First-principles data

Cs3AuPo (space group P63/m) by r2SCAN+rVV10 → 450 nm reflectance 18 %, 550 nm reflectance 15 %, 633 nm reflectance 12 %, 650 nm reflectance 11 %